1. MgCa₂BaSi₂O₈ (No. 147), missing magnesium atom (VMg): HSE (-1/-2) thermodynamic transition level above the valence band edge 1.10 eV, (-1/-2) thermodynamic transition level below the conduction band edge 5.83 eV
2. YSrBS₄ (No. 11): r2SCAN shifted to the HSE06 gap refractive index (589 nm, 47° from c) 2.40, refractive index for 589 nm light polarised parallel to the b-axis 2.42, index of refraction at 589 nm along a principal axis tilted 29° from a 2.46
3. Si₃P₄ (No. 12): r²SCAN formation energy -0.12 eV/atom
4. In₄Pd₂LaCa (No. 38): r²SCAN mean atoms-in-molecules (AIM) charge on Ca 1.38 e, mean atoms-in-molecules (AIM) charge on La 1.43 e, mean atoms-in-molecules (AIM) charge on Pd -1.13 e, mean atoms-in-molecules (AIM) charge on In -0.14 e
5. C16H11F3O (P-1): r2SCAN+rVV10 effective hole mass at 12 degrees from the direction perpendicular to the a–c plane 15 m_e
6. BiAg₂SbSe₄ (No. 119), 121Sb Mössbauer spectroscopy: r²SCAN antimony isomer shift referenced to InSb -6.29 mm/s, EFG asymmetry parameter η at the Sb site 0.00
7. PtMn₂SrTe₆ (No. 12): r²SCAN formation energy -0.57 eV/atom
8. InGeNbO₆ (No. 102): r²SCAN maximum longitudinal piezoelectric coefficient e_33* 0.77 C/m2, highest longitudinal piezoelectric charge constant d 3.1 pC/N, largest shear piezoelectric strain coefficient 6.8 pC/N, magnitude of d_h 2.4 pC/N, maximum g_33 over all directions 15.5 mV m/N, highest thickness coupling coefficient k_t² 0.9 %
9. TaNb6Mo2 (C2/m): r²SCAN ρλ along the worst axis 9.28 ×10⁻¹⁶ Ω m²
10. a-SiCNH (atomic ratio Si:C:N:H = 38:13:29:20, 2.526 g/cm3): r2SCAN+rVV10 (remark: a learned potential made the glass) E-modulus 182.291 GPa, bond length (mean) 1.818 Å, ΔE_f -0.511 eV/atom, pressure (−Tr(σ)/3) -3.542 GPa
11. (101)-oriented VTaO₅ surface (No. 85), terminated by O over a half-occupied layer of O and O: r²SCAN outward shift δz of outer O atoms with respect to mid-slab 0.38 Å
12. WK₂O₄ (No. 12): r²SCAN energy of cohesion 5.36 eV/atom
13. AlPt₂Ti (No. 123), under biaxial strain of -3% in the (001) plane, other dimensions fixed: EAM (force field) (remark: doubtful: it relaxed to a cell whose proportions differ from the given one's by over 8%) strain energy 38.06 meV/atom, mean in-plane normal stress in the tension-positive convention -14.12 GPa
14. Ba2N2Te (C2/m): GGA-PBEsol θ_D from elastic constants 221.1 K
15. Mn₂MgO₄ (No. 88): r2SCAN+U shifted to the HSE06 gap direct optical absorption onset E_onset at 1 μm⁻¹ 2.91 eV, calculated absorption threshold measured from the band-gap energy 0.15 eV, direct optical absorption onset E_onset at 10 μm⁻¹ 3.20 eV, α_direct at λ = 589 nm 0.00 per μm, η_max of an ideal 0.5 μm thick solar cell (direct transitions only) 5.3 %
16. PaAs₂(001)/SnF₃(100) junction: r2SCAN+rVV10 (remark: this method failed a lab check: work of separation) work of separation per unit area 0.45 J/m^2